According to r²SCAN+rVV10, P4₂/mnm RuO₂(110) grown on C2/m AlNbO₄(110) has a shortest nearest-neighbor distance across the interface of 1.96 Å and a dipole potential step across the interface of -0.53 eV.
At the r²SCAN+rVV10 level, Ccce AuSn₄(110) grown on P6₃mc CdSe(101̄0) shows a shortest nearest-neighbor distance across the interface of 2.71 Å and a dipole potential step across the interface of -0.59 eV.
At the r²SCAN+rVV10 level, Cmcm ZrGe₂(010) grown on I4₁/amd NbBO₄(110) shows a shortest nearest-neighbor distance across the interface of 1.97 Å and a dipole potential step across the interface of -1.99 eV.
According to r²SCAN+rVV10, P3₂21 SiO₂(101̄0) grown on P4/mmm Ca₃BN₃(110) has a shortest nearest-neighbor distance across the interface of 1.51 Å.